Calculations on V substituting for Ti in a sheet of TiS2I2 (1 in 8) with HSE06 hybrid DFT yield a unit-cell parameter a of 7.141 Å, a unit cell dimension b of 11.86 Å, a vertical distance between the top and bottom atoms of 3.844 Å, a mean dopant–neighbour distance over the 4 closest atoms of 2.423 Å and an areal strain based on area per atom of -0.326 %. Calculations on YAl<sub>3</sub>Se<sub>6</sub> (P2/m, no. 10) with r2SCAN+rVV10 yield an enthalpy of formation of -1.11 eV atom⁻¹. Calculations on manganese hexacyanoosmate(II) (P-31m, no. 162) with r2SCAN meta-GGA yield a vibrational contribution to the free energy at 50 K of 103 meV atom⁻¹, a vibrational contribution to the free energy at 100 K of 101 meV atom⁻¹, a vibrational contribution to the free energy at 200 K of 92 meV atom⁻¹, a vibrational contribution to the free energy at 298 K of 76 meV atom⁻¹, a vibrational contribution to the free energy at 600 K of -6 meV atom⁻¹ and a vibrational contribution to the free energy at 1000 K of -164 meV atom⁻¹. With SCAN, we obtain for HfNb2MoAs4 (Pmm2) (remark: doubtful: the average over energy may be far from the value at the Fermi level itself, and can even change the other way) a DOS within ~0.2 eV of E<sub>F</sub> of 0.256 states/eV per atom. As measured, MgTe (phase not stated) has a cohesive energy of 2.86 eV per atom (heats of formation). As measured, MgTe (wurtzite (B4), P63mc) has a formation enthalpy of -208 kJ/mol (298 K). As measured, MgTe (wurtzite, P63mc) has a density of 3.86 g/cm³ (calculated (X-ray) density). Calculations on magnesium telluride (R3m, no. 160) with r2SCAN+rVV10 yield an energy above hull (E<sub>hull</sub>) of 0.0 meV atom⁻¹, a cohesive energy of 3.19 eV atom⁻¹, a theoretical density of 3.78 g/cm^3 and a formation energy with SOC of -1.020 eV atom⁻¹. With r2SCAN+rVV10, we obtain for Sr<sub>8</sub>SnBi<sub>5</sub> (I-4, no. 82) a strontium 4d density of states at the Fermi energy per eV per strontium atom of 0.062, a tin 5s density of states at the Fermi energy per eV per tin atom of 0.002, a tin 5p density of states at the Fermi energy per eV per tin atom of 0.44, a bismuth 6s density of states at the Fermi energy per eV per bismuth atom of 0.001 and a bismuth 6p density of states at the Fermi energy per eV per bismuth atom of 0.14. Calculations on Mo<sub>2</sub>O<sub>2</sub>Br<sub>7</sub>Cl (P1, no. 1) with DFT-LDA (remark: doubtful: it includes the strain energy of another functional's geometry) yield an enthalpy of formation of -1.18 eV atom⁻¹. With r2SCAN meta-GGA, we obtain for ordered In<sub>0.25</sub>Al<sub>0.75</sub>As (Pmn2<sub>1</sub>, no. 31) an enthalpy of formation of -0.56 eV atom⁻¹. Calculations on Ca<sub>4</sub>InSn<sub>3</sub> (Pmm2, no. 25) with r2SCAN meta-GGA yield a calcium 3d density of states at the Fermi energy per eV per calcium atom of 0.20, an indium 5s density of states at the Fermi energy per eV per indium atom of 0.018, an indium 5p density of states at the Fermi energy per eV per indium atom of 0.31, a tin 5s density of states at the Fermi energy per eV per tin atom of 0.012 and a tin 5p density of states at the Fermi energy per eV per tin atom of 0.17. Calculations on a film of MAX-phase Ti<sub>2</sub>AlN(0001) on NaCl-type TbTe(100) with r2SCAN+rVV10 yield an ideal work of separation (W<sub>sep</sub>) of 2.29 J m-2, a shortest distance across the interface of 2.71 Å and a contact potential V<sub>c</sub> of 1.62 eV. Calculations on RbCuThS<sub>3</sub> (Cmcm, no. 63) with r2SCAN+rVV10 yield a splitting of the top two valence bands of 0.00 eV. With r2SCAN+SOC, we obtain for AgZnAlF<sub>6</sub> (P-31c, no. 163) a spin splitting ΔE<sub>VB</sub> of 0.00 meV, a k-linear spin-splitting coefficient of the valence band of 0.00 eV Å, a spin splitting of the conduction band of 0.00 meV and a SOC-induced spin-splitting parameter α (conduction band) of 0.00 eV Å. With r2SCAN+rVV10, we obtain for ZrSbSe<sub>4</sub> (C2/m, no. 12) an absorption cross section per particle volume (C<sub>abs</sub>/V) for a small sphere immersed in water, 400 to 700 nm of 9.9 μm²/μm³ and an absorption cross section per particle volume (C<sub>abs</sub>/V) for a small sphere immersed in water, 700 to 1350 nm of 5.0 μm²/μm³. Calculations on tantalum oxyphosphate (Cc, no. 9) with r2SCAN meta-GGA yield a splitting of the top two valence bands of 0.17 eV. Calculations on n = 3 Ruddlesden-Popper Ca<sub>4</sub>Mn<sub>3</sub>O<sub>10</sub> with r2SCAN+U yield a V/N of 10.8 Å³/atom. Calculations on P<sub>2</sub>TeSe<sub>6</sub> (R3, no. 146) with r2SCAN+rVV10 yield an average P Bader charge of 0.43 e, an average Te Bader charge of 0.90 e and an average Se Bader charge of -0.29 e. With r2SCAN+U, we obtain for FeInTeO<sub>6</sub> (P4<sub>2</sub>nm, no. 102) a per-axis rms displacement of Fe atoms from equilibrium at 298 K of 0.064 Å, a per-axis rms displacement of In atoms from equilibrium at 298 K of 0.063 Å, a per-axis rms displacement of Te atoms from equilibrium at 298 K of 0.051 Å and a per-axis rms displacement of O atoms from equilibrium at 298 K of 0.076 Å. With r2SCAN+rVV10 and r2SCAN, we obtain for ordered Sb<sub>2</sub>Se<sub>1.5</sub>S<sub>1.5</sub> (P2<sub>1</sub>/m, no. 11) a centre wavenumber of the strongest Raman band of 311 cm^-1, a percentage contribution of the strongest mode to the total integrated Raman intensity of 12, a scattering efficiency of the strongest Raman line of 12000 ×10⁻⁹ per cm per sr, a Raman scattering efficiency integrated over the whole spectrum of 100000 ×10⁻⁹ per cm per sr and an average electronic dielectric constant of 12.35. Calculations on Ag<sub>3</sub>Br<sub>2</sub>F (Cmc2<sub>1</sub>, no. 36) with r2SCAN meta-GGA yield an energy above hull (E<sub>hull</sub>) of 10 meV atom⁻¹, a cohesive energy of 2.71 eV atom⁻¹ and a theoretical density of 6.44 g/cm^3. Calculations on AgInSeS(0 1 1) surface (I2<sub>1</sub>2<sub>1</sub>2<sub>1</sub>, no. 24) (outermost layer Ag, subsurface Se, from the bulk band edges) with r2SCAN+rVV10 yield a surface IP of 5.65 eV. Calculations on NiZn2 (P-3m1) with r2SCAN meta-GGA yield a G of 36 GPa and a modulus of elasticity in tension of 101 GPa. With HSE06+SOC, we obtain for electron carriers in Sr<sub>2</sub>HfS<sub>4</sub> (Pbam, no. 55) a maximum power factor divided by relaxation time at 300 K with a Seebeck coefficient magnitude of at least 100 μV/K of 6.5 ×10¹⁰ W/(m K² s). Calculations on amorphous Sn65Zn25Ga10 oxide with r2SCAN+rVV10 (remark: a learned potential made the glass) yield a Cahill–Pohl κ<sub>min</sub> at 300 K of 0.99 W/m·K, a high-temperature minimum thermal conductivity (Cahill model) of 1.1 W/m·K, a longitudinal speed of sound of 5.31 km/s and a shear sound velocity of 2.76 km/s. Calculations on the 3d5/2 core orbital of arsenic in zinc blende indium arsenide (F-43m, no. 216) with HSE06 hybrid DFT yield a binding energy E<sub>B</sub> (E<sub>VBM</sub> = 0) of 39.75 eV.